Task: estimate the PBEsol, harmonic, at constant volume result for NaSmNiO4 (space group I4mm).
Answer: harmonic heat capacity at 298 K by PBEsol 141.4 J/(mol K)